Calculated properties

When the (010) surface of Na2MnGeO4 (space group Pc) is calculated with r²SCAN+U, the surface energy is 0.71 J/m².
We ran r2SCAN on ReMnIr₆ (space group P4/mmm) and found that its product of resistivity and electron mean free path along the least favourable axis is 27.4 ×10⁻¹⁶ Ω m².
When C₇H₁₄N₄O₅S (space group P1) is calculated with r²SCAN+rVV10, the effective electron mass in the b direction is 1.5 m0 and the me* along a is 3.9 m0.
We ran PET-MAD-S 1.6 (machine-learned potential) on Li₂PbBr₄ (space group C2/m) (remark: without LO-TO splitting) and found that its highest-frequency Γ mode without LO–TO splitting is 342 cm⁻¹.
We ran r2SCAN on Na2CoSe2 (space group Ibam) and found that its largest sphere-integrated spin magnetic moment is 2.23 Bohr magnetons.
We ran r2SCAN on La₂Sb₂O₇ (space group P1) and found that its shortest Sb–O bond length is 1.96 Å and its shortest La–O bond length is 2.29 Å.
When cubic perovskite rubidium cadmium fluoride is calculated with r2SCAN, the Fröhlich α (electrons) is 5.12, the conduction-band polaron binding energy is 168 meV, the electron polaron mass is 1.9 m0, the Fröhlich α (holes) is 9.90 and the effective longitudinal optical phonon frequency is 30 meV.
When ScCd₂(224̄3) (space group P6₂22) is calculated with r2SCAN, the workfunction is 3.85 eV.
When La₈C₃NCl₄ (space group R3̄m) is calculated with r2SCAN, the N_5d(EF) of La in states/(eV·La atom) is 0.66, the N_4f(EF) of La in states/(eV·La atom) is 0.075, the N_2p(EF) of C in states/(eV·C atom) is 0.049, the N_2p(EF) of N in states/(eV·N atom) is 0.019 and the N_3p(EF) of Cl in states/(eV·Cl atom) is 0.027.
When CoPtF6 (space group P-31c) is calculated with r²SCAN+U, the bulk modulus divided by modulus of rigidity is 2.07, the longitudinal speed of sound is 3.95 km/s, the transverse sound velocity is 2.14 km/s, the mean sound velocity vm is 2.39 km/s, the Debye temperature is 311 K and the minimal lattice thermal conductivity (k_min) is 0.87 W m⁻¹ K⁻¹.
We ran r2SCAN on Mn2TiGa (space group Fm-3m) and found that its interband part of Im ε(ω) at a photon energy of 0.5 eV is 19, its interband part of Im ε(ω) at a photon energy of 0.75 eV is 26, its interband part of Im ε(ω) at a photon energy of 1 eV is 31, its interband part of Im ε(ω) at a photon energy of 1.25 eV is 19, its interband part of Im ε(ω) at a photon energy of 1.5 eV is 23 and its interband part of Im ε(ω) at a photon energy of 2 eV is 16.
We ran HSE06 on Ga 2p3/2 core electrons in alpha-Ga₄GeO₈ (space group C2/m) and found that its binding energy relative to the valence band maximum is 1111.97 eV.